Compound; Symmetry; Method; Result
Ba5Pb3; #193; r2SCAN+rVV10; unit cell volume (16 atoms) 722.2 Å³
Cd4ZnS4Se; R3m; DFT-PBEsol; "unit cell volume (hexagonal axes) 726.5 Å³; number of atoms in the cell 30"
TiW6; #69; DFT-PBEsol; unit cell volume (28 atoms) 439.4 Å³
YSc4Al2InN8; Pm; DFT-PBEsol; "unit cell volume 177.5 Å³; number of formula units Z 1"
NbSn2; #70; DFT-r2SCAN; "unit cell volume 1082 Å³; number of formula units Z 16"
Ca8NiO72Sr16Ti23; #123; DFT-r2SCAN; "unit cell volume 1403 Å³; number of atoms in the cell 120; volume per atom 11.69 Å³"
Mg4SiGe; P4/mmm; r2SCAN0; "unit cell volume 126.7 Å³; number of formula units Z 1; volume per atom 21.12 Å³"
GeTa; #216; PET-MAD-S 1.6 (machine-learned potential); "unit cell volume 196.3 Å³; number of formula units Z 4"
Al3GaP4; #156; r2SCAN+rVV10; "unit cell volume 163.0 Å³; number of formula units Z 1"
Zr3Pd4Sb4; I-42m; DFT-HSE06; unit cell volume (22 atoms) 498.4 Å³
Li3Mg4Zn2; #164; DFT-r2SCAN; "unit cell volume 162.1 Å³; number of atoms in the cell 9"
CuGaHgIr; #119; DFT-PBEsol; "unit cell volume 119.7 Å³; number of formula units Z 2"
rock-salt InN; Fm-3m; DFT-PBE; "unit cell volume 104.5 Å³; number of atoms in the cell 8; volume per atom 13.06 Å³"
NbReSi; #189; DFT-PBE; unit cell volume (Z = 3) 135.4 Å³
Fe2PtPd; I4/mmm; DFT-PBE; unit cell volume (Z = 8) 445.3 Å³
Cd4SSe2Te; #115; Stillinger-Weber (force field); unit cell volume (8 atoms) 227.2 Å³
MgPd2Sc3; #123; PET-MAD-S 1.6 (machine-learned potential); "unit cell volume 117.8 Å³; number of formula units Z 1; volume per atom 19.63 Å³"
delta-gallia; -; r2SCAN+U; unit cell volume (80 atoms) 795.2 Å³
SiSn; #164; DFT-PBE; "unit cell volume 110.1 Å³; number of formula units Z 2; volume per atom 27.52 Å³"
CaLa2RhSr; #123; DFT-r2SCAN; "unit cell volume 189.8 Å³; number of atoms in the cell 5"
NaBiS2; R3m; DFT-r2SCAN; "unit cell volume (hexagonal axes) 292.7 Å³; number of atoms in the cell 12"
Ge4PbSe2Te3; #107; DFT (LDA); "unit cell volume 524.1 Å³; number of formula units Z 2; volume per atom 26.21 Å³"
C16H22Br6F2Sb2Sn; #2; HSE06+D3(BJ); "unit cell volume 681.0 Å³; number of formula units Z 1; volume per atom 13.90 Å³"
Cd2Mg2S3Se; #5; HISS; unit cell volume (16 atoms) 392.9 Å³